Simulation summary

Formula, Symmetry, Method, Cell volume (8 atoms) [Å³], Volume per atom [Å³]
La₂ScHfAs₄, P2/m, DFT-r2SCAN, 194.9, 24.36